Simulation summary

Crystal	Symmetry	Functional	Result
orthorhombic CsTbSiS4	P212121	r2SCAN+rVV10	cell volume (28 atoms) 740.3 Å³; volume per atom 26.44 Å³
orthorhombic Mn2FeGa3	Cmce	r2SCAN meta-GGA	cell volume 656.6 Å³; number of atoms in the cell 48; volume per atom 13.68 Å³
triclinic In2SbAsS6Se2	P1	DFT (PBEsol)	cell volume (12 atoms) 320.8 Å³
orthorhombic Zr2TaAu	Ama2	DFT (PBEsol)	cell volume 306.0 Å³; number of formula units Z 4; volume per atom 19.12 Å³
cubic HgF2	-	revPBE+D3	cell volume 171.7 Å³; number of atoms in the cell 12; volume per atom 14.30 Å³
tetragonal Mn2AlSi	I4/mmm	r2SCAN meta-GGA	cell volume 103.0 Å³; number of atoms in the cell 8
RuRhPt4Al6	I4/mmm	DFT-LDA	cell volume 329.3 Å³; number of formula units Z 2
triple perovskite Ba3NiNb2O9	-	DFT (PBEsol)	cell volume (15 atoms) 198.2 Å³
HfNiGe	Pnma	DFT (PBEsol)	cell volume (Z = 4) 178.4 Å³
orthorhombic CsThAgPo3	Cmmm	r2SCAN+rVV10	cell volume 953.0 Å³; number of atoms in the cell 24
tetragonal La2Sc2BiSb	I4mm	AM05	cell volume (Z = 2) 344.3 Å³
trigonal In2GaAsSb2	P3m1	DFT (PBE)	cell volume (Z = 1) 192.2 Å³